DFT results

r2SCAN+rVV10 gives amorphous Sb21S65Te14 (remark: a learned potential made the glass; its conductivities tend to be high) a Cahill–Pohl κ_min at 300 K of 0.32 W m⁻¹ K⁻¹, a high-temperature minimum thermal conductivity (Cahill model) of 0.32 W m⁻¹ K⁻¹, a longitudinal acoustic (LA) sound velocity vLA of 2.54 km s⁻¹ and a shear wave velocity of 1.39 km s⁻¹.
r2SCAN+rVV10 predicts that a-Hf33.4Al1.8O55.8N9.1 (remark: a learned potential made the glass) has a Cahill–Pohl κ_min at 300 K of 0.94 W m⁻¹ K⁻¹, a high-temperature minimum thermal conductivity (Cahill model) of 1.0 W m⁻¹ K⁻¹, a longitudinal acoustic (LA) sound velocity vLA of 4.92 km s⁻¹ and a shear wave velocity of 2.54 km s⁻¹.
r2SCAN+rVV10 gives a-Te-Ge-Se-S (27 at.% Ge, 27 at.% Se and 10 at.% S, balance Te) (remark: a learned potential made the glass; its conductivities tend to be high) a Cahill–Pohl κ_min at 300 K of 0.26 W m⁻¹ K⁻¹, a high-temperature minimum thermal conductivity (Cahill model) of 0.26 W m⁻¹ K⁻¹, a longitudinal acoustic (LA) sound velocity vLA of 2.30 km s⁻¹ and a shear wave velocity of 1.25 km s⁻¹.
r2SCAN+rVV10 gives amorphous Si70N30 at 2.268 g/cm³ (remark: a learned potential made the glass) a Cahill–Pohl κ_min at 300 K of 1.1 W m⁻¹ K⁻¹, a high-temperature minimum thermal conductivity (Cahill model) of 1.4 W m⁻¹ K⁻¹, a longitudinal acoustic (LA) sound velocity vLA of 7.72 km s⁻¹ and a shear wave velocity of 4.68 km s⁻¹.
r2SCAN+rVV10 predicts that amorphous As10Se60S30 (remark: a learned potential made the glass; its conductivities tend to be high) has a Cahill–Pohl κ_min at 300 K of 0.25 W m⁻¹ K⁻¹, a high-temperature minimum thermal conductivity (Cahill model) of 0.25 W m⁻¹ K⁻¹, a longitudinal acoustic (LA) sound velocity vLA of 2.12 km s⁻¹ and a shear wave velocity of 1.13 km s⁻¹.
r2SCAN+rVV10 gives amorphous Ta53Ti28Nb11Si8 oxide (remark: a learned potential made the glass) a Cahill–Pohl κ_min at 300 K of 0.85 W m⁻¹ K⁻¹, a high-temperature minimum thermal conductivity (Cahill model) of 0.93 W m⁻¹ K⁻¹, a longitudinal acoustic (LA) sound velocity vLA of 4.45 km s⁻¹ and a shear wave velocity of 2.46 km s⁻¹.
r2SCAN+rVV10 gives a-Te-Ge-Se (44 at.% Ge and 11 at.% Se, balance Te) (remark: a learned potential made the glass; its conductivities tend to be high) a Cahill–Pohl κ_min at 300 K of 0.29 W m⁻¹ K⁻¹, a high-temperature minimum thermal conductivity (Cahill model) of 0.30 W m⁻¹ K⁻¹, a longitudinal acoustic (LA) sound velocity vLA of 2.49 km s⁻¹ and a shear wave velocity of 1.38 km s⁻¹.
r2SCAN+rVV10 predicts that an amorphous solid of 12.2% Sc2O3, 22.0% Al2O3, 65.8% SiO2 by moles (remark: a learned potential made the glass) has a Cahill–Pohl κ_min at 300 K of 1.2 W m⁻¹ K⁻¹, a high-temperature minimum thermal conductivity (Cahill model) of 1.4 W m⁻¹ K⁻¹, a longitudinal acoustic (LA) sound velocity vLA of 6.47 km s⁻¹ and a shear wave velocity of 3.69 km s⁻¹.